Calculated properties

Task: estimate the PBEsol+DMFT result for orthorhombic Al2Co3B2(100) (space group Cmmm, no. 65) (5.8 Å thick film).
Answer: electronic heat capacity coefficient 29.470 mJ/(mol K²)

Task: estimate the DFT-r2SCAN result for tetragonal IrNiY2B2N2 (space group P-4m2, no. 115).
Answer: E_above_hull 0.0 meV per atom, cohesive energy per atom 6.55 eV atom⁻¹, N(EF) 0.32 per eV per atom, unrenormalised electronic heat capacity coefficient 6.08 mJ/(mol K²), theoretical density 8.25 g/cm³ and formation energy E_f calculated with spin–orbit coupling (SOC) -1.296 eV atom⁻¹

Q: What does DFT-r2SCAN give for hexagonal SnTi4C2Se (space group P-6m2, no. 187)?
A: The E_above_hull is 6 meV per atom, the cohesive energy per atom is 5.97 eV atom⁻¹, the N(EF) is 0.42 per eV per atom, the unrenormalised electronic heat capacity coefficient is 7.84 mJ/(mol K²), the theoretical density is 6.05 g/cm³ and the formation energy E_f calculated with spin–orbit coupling (SOC) is -1.004 eV atom⁻¹.

Q: What does PBEsol+DMFT give for CoNi2Al (space group P4/mmm) (on the lattice of CoNi2Ga)?
A: The electronic heat capacity coefficient is 32.912 mJ/(mol K²).

Q: What does PBEsol+DMFT give for trigonal Bi2NiAu (space group P-3m1, no. 164)?
A: The electronic heat capacity coefficient is 5.140 mJ/(mol K²).

Q: What does DFT-PBEsol give for monoclinic Ti2Sc2O7 (space group C2/m, no. 12)?
A: The mean coefficient of linear thermal expansion at room temperature is 2.347 10⁻⁶/K, the average Grüneisen parameter at room temperature is 0.405, the CP(T = 300 K) is 205.3 J/(mol K) and the entropy at 298.15 K is 195.1 J/(mol K).

Task: estimate the DFT-r2SCAN result for orthorhombic RuSb (space group Pnma, no. 62).
Answer: E_above_hull 65 meV per atom, cohesive energy per atom 4.57 eV atom⁻¹, N(EF) 0.94 per eV per atom, unrenormalised electronic heat capacity coefficient 4.42 mJ/(mol K²), theoretical density 10 g/cm³ and formation energy E_f calculated with spin–orbit coupling (SOC) -0.143 eV atom⁻¹

Q: What does r2SCAN+U give for orthorhombic Mo2O3F (space group Cmcm, no. 63)?
A: The E_above_hull is 42 meV per atom, the N(EF) is 0.08 per eV per atom, the unrenormalised electronic heat capacity coefficient is 1.20 mJ/(mol K²) and the theoretical density is 5.85 g/cm³.

Q: What does PBEsol+DMFT give for orthorhombic NbTaW2C4 (space group Pmmm, no. 47) (fixed Ti2TaNbC4 cell)?
A: The electronic heat capacity coefficient is 7.680 mJ/(mol K²).

Q: What does PBEsol+DMFT give for AgCoZnGa (space group F-43m) (on the lattice of IrCoZnGa)?
A: The electronic heat capacity coefficient is 10.008 mJ/(mol K²).

Q: What does DFT-r2SCAN give for cubic ZnIrRhNb (space group F-43m, no. 216)?
A: The E_above_hull is 72 meV per atom, the cohesive energy per atom is 5.63 eV atom⁻¹, the N(EF) is 0.62 per eV per atom, the unrenormalised electronic heat capacity coefficient is 5.88 mJ/(mol K²), the theoretical density is 12.67 g/cm³ and the formation energy E_f calculated with spin–orbit coupling (SOC) is -0.508 eV atom⁻¹.

Q: What does DFT-r2SCAN give for hexagonal Sn2Al4La3 (space group P-62m, no. 189)?
A: The E_above_hull is 69 meV per atom, the cohesive energy per atom is 4.22 eV atom⁻¹, the N(EF) is 0.26 per eV per atom, the unrenormalised electronic heat capacity coefficient is 5.58 mJ/(mol K²), the theoretical density is 5.53 g/cm³ and the formation energy E_f calculated with spin–orbit coupling (SOC) is -0.586 eV atom⁻¹.

Q: What does DFT-r2SCAN give for orthorhombic RhCr5 (space group Cmmm, no. 65)?
A: The E_above_hull is 54 meV per atom, the cohesive energy per atom is 3.81 eV atom⁻¹, the N(EF) is 0.57 per eV per atom, the unrenormalised electronic heat capacity coefficient is 8.04 mJ/(mol K²) and the theoretical density is 7.51 g/cm³.

Q: What does DFT-r2SCAN give for tetragonal GaNi4Ca2Si3 (space group P-4m2, no. 115)?
A: The E_above_hull is 30 meV per atom, the cohesive energy per atom is 4.55 eV atom⁻¹, the N(EF) is 0.57 per eV per atom, the unrenormalised electronic heat capacity coefficient is 13.5 mJ/(mol K²) and the theoretical density is 5.10 g/cm³.

Task: estimate the DFT-r2SCAN result for Fe2Al3Si3 (space group P21/c).
Answer: E_above_hull 15 meV per atom, cohesive energy per atom 4.48 eV atom⁻¹, N(EF) 0.24 per eV per atom, unrenormalised electronic heat capacity coefficient 4.48 mJ/(mol K²) and theoretical density 4.43 g/cm³

Q: What does DFT-r2SCAN give for orthorhombic InHf4Sc (space group Cmmm, no. 65)?
A: The E_above_hull is 35 meV per atom, the cohesive energy per atom is 5.46 eV atom⁻¹, the N(EF) is 0.83 per eV per atom, the unrenormalised electronic heat capacity coefficient is 11.76 mJ/(mol K²), the theoretical density is 10.76 g/cm³ and the formation energy E_f calculated with spin–orbit coupling (SOC) is -0.151 eV atom⁻¹.